DFT results

| Crystal | Symmetry | Method | Energy of formation [eV/atom] |
|---|---|---|---|
| LaPd2Ga | P6_3/mmc | MACE-MPA-0 (machine-learned potential) | -0.86 |